DFT results

Task: estimate the r²SCAN result for trigonal KNaTeO3 [P-3].
Answer: theoretical least direct gap 4.17 eV and theoretical band gap with spin-orbit coupling 3.86 eV

Task: estimate the r2SCAN+U result for cubic EuMnFeCmO6 [F-43m].
Answer: states at Fermi level with spin-orbit coupling 0.47 per eV per atom

Task: estimate the r²SCAN result for cubic Ce3Al [Pm-3m].
Answer: magnetisation 0.42 T and spin polarisation at Fermi level 55 %

Task: estimate the r2SCAN+U result for monoclinic La2CoCrO6 [P21/c].
Answer: energy above hull 0.0 meV/atom and density 7.02 g/cm³

Q: What does HSE06+D3(BJ) give for a sheet of Hf2TiTe6 [R-3] (1 layer)?
A: The work function is 4.73 eV.

Task: estimate the r²SCAN result for orthorhombic MgPdZn2 [Pmmn] (remark: metallic, and in good metals electrons carry most of the heat).
Answer: bulk over shear modulus 3.55, longitudinal sound speed 4.37 km/s, transverse sound speed 1.98 km/s, mean sound speed 2.23 km/s, Debye temperature 269 K and minimum lattice thermal conductivity 0.76 W/(m K)

Q: What does MACE-MPA-0 (machine-learned potential) give for tetragonal triniobium aluminide [P4/mmm]?
A: The shear modulus (Hill average) is 58.66 GPa, the Young's modulus (Hill average) is 156.8 GPa, the elastic constant C11 is 227.6 GPa, the elastic constant C12 is 137.3 GPa, the elastic constant C13 is 113.9 GPa and the elastic constant C33 is 253.3 GPa.

Task: estimate the r²SCAN result for LaPt2 on an O-terminated diamond(001) substrate.
Answer: interface energy -3.04 J/m²